Measured properties

- URu2Si2 (body-centred tetragonal): Sommerfeld coefficient (measured) 65.5 mJ/(mol K²)
- USb2 (P4/nmm, powder): Sommerfeld coefficient (measured) 12.48 mJ/(mol K²)
- CeSi1.90 (low-temperature value, spin fluctuation system): Sommerfeld coefficient (measured) 184.61 mJ/(mol K²)
- Ce7Ni3 (P63mc, Th7Fe3 type, low-temperature value): Sommerfeld coefficient (measured) 9170 mJ/(mol K²)